Be5Ge2Si3N10 (P-4m2, tetragonal) was studied in HSE06, where its unit-cell volume equals 171.6 Å³ and its number of formula units Z equals 1.

Na4In3AlTe8 (P-42m) was studied in r²SCAN+rVV10, where its unit-cell volume equals 485.4 Å³ and its number of formula units Z equals 1.

Within r²SCAN+U, Mo5O12 (R-3c) is found to have a volume of the conventional unit cell (hexagonal axes, Z = 6) of 1931 Å³ and a volume per atom of 18.93 Å³.

LiLuMo2O8 (I-4, tetragonal) was studied in r2SCAN, where its cell volume V equals 283.0 Å³, its number of formula units Z equals 2 and its volume per atom equals 11.79 Å³.

CdSnP2 (R3m, rhombohedral) was studied in MACE-MPA-0 (machine-learned potential), where its unit-cell volume (hexagonal axes, Z = 3) equals 318.0 Å³.

Within LDA, TiNi2P2 (I4/mmm, tetragonal) is found to have a unit cell volume (10 atoms) of 117.9 Å³.

InAlCO (P3m1, trigonal) was studied in PET-OMAD-S (machine-learned potential), where its unit-cell volume (Z = 1) equals 54.74 Å³.

Within r2SCAN, Y2Ni4RuGa3 (P-4m2) is found to have a unit cell volume of 157.6 Å³ and a number of atoms in the cell of 10.